crystal  space group  method  result
BiZnSr2As  P21/m  r²SCAN+rVV10  density of states effective mass for electrons 0.77 m₀; CB effective density of states at 300 K 1.7e+19 cm⁻³; ΔE to next CB 0.00 eV; hole effective mass mp* 0.14 m₀; valence band DOS mass 0.27 m₀; effective DOS Nv (T = 300 K) 3.5e+18 cm⁻³
CrTlCs2F6  Fm-3m  r²SCAN+U  density of states effective mass for electrons 17 m₀; CB effective density of states at 300 K 1.8e+21 cm⁻³; energy separation to the next conduction band of the same spin 0.00 eV; valence band DOS mass 49 m₀; effective DOS Nv (T = 300 K) 8.5e+21 cm⁻³; splitting between the top valence band and the next same-spin band 0.00 eV
C2H2N10Rb2  P21/c  r²SCAN+rVV10  density of states effective mass for electrons 7.0 m₀; CB effective density of states at 300 K 4.6e+20 cm⁻³; ΔE to next CB 0.00 eV; hole effective mass mp* 16 m₀; valence band DOS mass 15 m₀; effective DOS Nv (T = 300 K) 1.4e+21 cm⁻³
CaBaP4O12  P21/c  r²SCAN  density of states effective mass for electrons 0.53 m₀; CB effective density of states at 300 K 9.7e+18 cm⁻³; ΔE to next CB 0.52 eV; hole effective mass mp* 36 m₀; valence band DOS mass 18 m₀; effective DOS Nv (T = 300 K) 2e+21 cm⁻³